{"formula": "RbTaO2(OH)2", "sg": "Ama2", "xc": "r²SCAN", "density [g/cm³]": 6.12, "energy above competing phases [meV/atom]": 4, "cohesive energy [eV/atom]": 5.27}
{"formula": "Si10O19", "sg": "P1", "xc": "r²SCAN", "density [g/cm³]": 2.30, "energy above competing phases [meV/atom]": 42, "cohesive energy [eV/atom]": 6.40}
{"formula": "Na3Co5F16", "sg": "P-1", "xc": "r²SCAN+U", "density [g/cm³]": 3.78}
{"formula": "TlBiF6", "sg": "R-3", "xc": "r²SCAN", "density [g/cm³]": 6.24, "energy above competing phases [meV/atom]": 67, "cohesive energy [eV/atom]": 3.45}
{"formula": "Co2Ir7Al10", "sg": "R-3m", "xc": "r²SCAN", "density [g/cm³]": 11.27, "energy above competing phases [meV/atom]": 57, "cohesive energy [eV/atom]": 5.88, "states at Fermi level [per eV per atom]": 0.28}
{"formula": "InAlSe3", "sg": "R3m", "xc": "r²SCAN", "density [g/cm³]": 4.79, "energy above competing phases [meV/atom]": 39, "cohesive energy [eV/atom]": 3.54}
{"formula": "Li10Hg2S7", "sg": "Fmm2", "xc": "r²SCAN", "density [g/cm³]": 3.35, "energy above competing phases [meV/atom]": 17, "cohesive energy [eV/atom]": 3.19}
{"formula": "NiPtSn2", "sg": "P-3m1", "xc": "r²SCAN", "density [g/cm³]": 10.96, "energy above competing phases [meV/atom]": -25}
{"formula": "HfNiBe", "sg": "P-6m2", "xc": "LDA", "density [g/cm³]": 10.58, "states at Fermi level [per eV per atom]": 0.70}
{"formula": "YIrSn", "sg": "Pnma", "xc": "r²SCAN", "density [g/cm³]": 10.43, "states at Fermi level [per eV per atom]": 0.44}
{"formula": "Mg3Pd", "sg": "Cmcm", "xc": "GGA-PBE", "density [g/cm³]": 3.69, "cohesive energy [eV/atom]": 2.45, "states at Fermi level [per eV per atom]": 0.38}
{"formula": "Ba4Mg3Ge20", "sg": "Pm-3n", "xc": "r²SCAN", "density [g/cm³]": 5.22, "energy above competing phases [meV/atom]": 23, "cohesive energy [eV/atom]": 3.68, "states at Fermi level [per eV per atom]": 0.21}